Simulation summary

MnPCl7 (space group P6_3) by r²SCAN+U => unit cell volume 501.8 Å³, number of formula units Z 2, volume per atom 27.88 Å³
MnP-type iron monophosphide (space group Pnma) by DFT-r2SCAN => cell volume (Z = 4) 90.72 Å³
LaTiO2S (space group P4/mmm) by DFT-PBE => cell volume 76.75 Å³, number of formula units Z 1
GeSiO4 (space group F-43m) by DFT-PBEsol => unit-cell volume 453.6 Å³, number of formula units Z 4
Cs3SbAsBr9 (space group P3m1) by PBE+D3(BJ) => unit cell volume (Z = 1) 504.3 Å³
W3MoB4 (space group Imm2) by DFT-r2SCAN => volume of the conventional unit cell (16 atoms) 165.3 Å³
Tl3PS3 (space group R3m) by PET-OMat-S (machine-learned potential) => unit cell volume (hexagonal axes) 590.7 Å³, number of atoms in the cell 21, volume per atom 28.13 Å³
Pd5Ag7 (space group C2/m) by DFT-r2SCAN => cell volume 388.6 Å³, number of formula units Z 2
Fe5InAl4 (space group P4/mmm) by SevenNet-l3i5 (machine-learned potential) => cell volume V (10 atoms) 126.7 Å³, volume per atom 12.67 Å³
Nb2Co2Al (space group C2/m) by DFT-PBEsol => volume of the unit cell (Z = 2) 140.3 Å³
bismuth manganite (BiMnO3) (space group R3m) by CHGNet 0.3.0 (machine-learned potential) => unit-cell volume (hexagonal axes, Z = 3) 195.2 Å³, volume per atom 13.01 Å³
Ta5Cr4Al (space group P4/mmm) by DFT-r2SCAN => cell volume V 151.4 Å³, number of formula units Z 1
Au2ZnSiSeTe3 (space group P1) by PET-MAD-S 1.6 (machine-learned potential) => cell volume V 470.3 Å³, number of atoms in the cell 16
La4Au3Zn4Si3 (space group Amm2) by DFT-r2SCAN => cell volume V 619.6 Å³, number of formula units Z 2
SnSi5Ge6 (space group Pm) by DFT-PBEsol => unit-cell volume 268.0 Å³, number of atoms in the cell 12
Cr2WMoN4 (space group P3m1) by DFT-PBE => volume of the conventional unit cell 146.6 Å³, number of atoms in the cell 16, volume per atom 9.160 Å³